First-principles data

GGA-PBEsol predicts that monoclinic W₂Se (C2/m, #12) has a mean atomic volume of 17.6 Å³/atom.